[r2SCAN+U, quasi-harmonic to first order, at constant pressure, with the electrons' part, if any] TiTaO4 (I41md): heat capacity at constant pressure at 300 K (r2SCAN+U) = 114.0 J/(mol K)